DFT results

Compound; Symmetry; Theory; Volume [Å³/atom]
HfO(SO4); Pnma; r2SCAN meta-GGA; 16